Calculated properties

compound & space group & theory & μ_0M_s [T] \\
\hline
LiNiMnO$_{4}$ & No. 74 & r²SCAN+U & 0.70 \\